DFT results

Crystal; Symmetry; Method; Result
Sr2Pt3InSn4; P-4m2; DFT (r2SCAN); "Sr 4d partial density of states at the Fermi level per eV per Sr atom 0.34; Pt 5d partial density of states at the Fermi level per eV per Pt atom 0.24; In 5s partial density of states at the Fermi level per eV per In atom 0.064; In 5p partial density of states at the Fermi level per eV per In atom 0.19; Sn 5s partial density of states at the Fermi level per eV per Sn atom 0.046; Sn 5p partial density of states at the Fermi level per eV per Sn atom 0.39"
LaIr2Ga2; P4/nmm; DFT (r2SCAN); "La 5d partial density of states at the Fermi level per eV per La atom 0.44; La 4f partial density of states at the Fermi level per eV per La atom 0.065; Ir 5d partial density of states at the Fermi level per eV per Ir atom 0.34; Ga 4s partial density of states at the Fermi level per eV per Ga atom 0.056; Ga 4p partial density of states at the Fermi level per eV per Ga atom 0.30"
Ca2Au4ZnAl3; P-4m2; DFT (r2SCAN); "Ca 3d partial density of states at the Fermi level per eV per Ca atom 0.55; Au 5d partial density of states at the Fermi level per eV per Au atom 0.092; Zn 3d partial density of states at the Fermi level per eV per Zn atom 0.009; Al 3p partial density of states at the Fermi level per eV per Al atom 0.61"
Ca4Zn3Sn; R-3m; DFT (r2SCAN); "Ca 3d partial density of states at the Fermi level per eV per Ca atom 0.59; Zn 3d partial density of states at the Fermi level per eV per Zn atom 0.006; Sn 5s partial density of states at the Fermi level per eV per Sn atom 0.022; Sn 5p partial density of states at the Fermi level per eV per Sn atom 0.49"
Hf4CuSi3; Pmm2; DFT (r2SCAN); "Hf 5d partial density of states at the Fermi level per eV per Hf atom 0.76; Cu 3d partial density of states at the Fermi level per eV per Cu atom 0.16; Si 3p partial density of states at the Fermi level per eV per Si atom 0.094"
Th3P4-type Nd3S4; -; DFT (r2SCAN); "Nd 5d partial density of states at the Fermi level per eV per Nd atom 1.30; S 3p partial density of states at the Fermi level per eV per S atom 0.12"
La4PdSe2S; P2/m; r2SCAN+rVV10; "La 5d partial density of states at the Fermi level per eV per La atom 0.86; La 4f partial density of states at the Fermi level per eV per La atom 0.10; Pd 4d partial density of states at the Fermi level per eV per Pd atom 0.077; Se 4p partial density of states at the Fermi level per eV per Se atom 0.067; S 3p partial density of states at the Fermi level per eV per S atom 0.041"
Li4NbO4; I4/m; DFT (r2SCAN); "Nb 4d partial density of states at the Fermi level per eV per Nb atom 0.16; O 2p partial density of states at the Fermi level per eV per O atom 0.010"
LaScTaIr2; I-4m2; DFT (r2SCAN); "La 5d partial density of states at the Fermi level per eV per La atom 0.93; La 4f partial density of states at the Fermi level per eV per La atom 0.067; Sc 3d partial density of states at the Fermi level per eV per Sc atom 0.50; Ta 5d partial density of states at the Fermi level per eV per Ta atom 1.02; Ir 5d partial density of states at the Fermi level per eV per Ir atom 0.23"
Ba3Sr4In4; Immm; DFT (r2SCAN); "Ba 5d partial density of states at the Fermi level per eV per Ba atom 0.54; Sr 4d partial density of states at the Fermi level per eV per Sr atom 0.47; In 5s partial density of states at the Fermi level per eV per In atom 0.014; In 5p partial density of states at the Fermi level per eV per In atom 1.18"
ordered Sr0.5Ca0.5MgIn; P-3m1; DFT (r2SCAN); "Sr 4d partial density of states at the Fermi level per eV per Sr atom 0.50; Ca 3d partial density of states at the Fermi level per eV per Ca atom 0.38; In 5s partial density of states at the Fermi level per eV per In atom 0.018; In 5p partial density of states at the Fermi level per eV per In atom 0.70"
Mg8NiIn5; I-4; DFT (r2SCAN); "Ni 3d partial density of states at the Fermi level per eV per Ni atom 0.22; In 5s partial density of states at the Fermi level per eV per In atom 0.085; In 5p partial density of states at the Fermi level per eV per In atom 0.47"
LaRu2GeN; Cmcm; DFT (r2SCAN); "La 5d partial density of states at the Fermi level per eV per La atom 0.32; La 4f partial density of states at the Fermi level per eV per La atom 0.060; Ru 4d partial density of states at the Fermi level per eV per Ru atom 0.73; Ge 4s partial density of states at the Fermi level per eV per Ge atom 0.025; Ge 4p partial density of states at the Fermi level per eV per Ge atom 0.14; N 2p partial density of states at the Fermi level per eV per N atom 0.18"
GdPt2In; P63/mmc; DFT (r2SCAN); "Gd 5d partial density of states at the Fermi level per eV per Gd atom 0.53; Gd 4f partial density of states at the Fermi level per eV per Gd atom 0.025; Pt 5d partial density of states at the Fermi level per eV per Pt atom 0.20; In 5s partial density of states at the Fermi level per eV per In atom 0.053; In 5p partial density of states at the Fermi level per eV per In atom 0.62"
BaFeNiAs2; I-4m2; DFT (r2SCAN); "Ba 5d partial density of states at the Fermi level per eV per Ba atom 0.33; Fe 3d partial density of states at the Fermi level per eV per Fe atom 0.75; Ni 3d partial density of states at the Fermi level per eV per Ni atom 0.88; As 4s partial density of states at the Fermi level per eV per As atom 0.015; As 4p partial density of states at the Fermi level per eV per As atom 0.42"
Ca7Mg3; C2/m; DFT (r2SCAN); Ca 3d partial density of states at the Fermi level per eV per Ca atom 1.05